crystal; space group; functional; remark; total magnetic moment per formula unit [μB]
CoTeI; Pmmn; r2SCAN+rVV10; the magnetic order is undecided; 0.00
BaGe7P12; R-3; r2SCAN+rVV10; -; 0.00
Ni2CoAl3; P3m1; r2SCAN+rVV10; another spin order may be lower; 1.80
La5YGe4; Cc; r²SCAN; the magnetic order is undecided; 0.67
YPd5Al2; I4/mmm; r²SCAN; -; 0.00
RbNpVO6; C2; r²SCAN; -; 1.00
Ir2Co3; I4/mmm; vdW-DF-cx; another spin order may be lower; 4.54
K2MgNiF6; P4/mmm; DFT-LDA; other calculations of this phase find no net moment; 2.0
NbVI6; P-31m; LAK; other calculations of this phase find no net moment; 2.00
MnMoN2; P63/mmc; HSE; not the ground state; 5.0
CsSc(SO4)2; P-3m1; r2SCAN+rVV10; -; 0.00
SrTe2; I4/mcm; rev-vdW-DF2; -; 0.00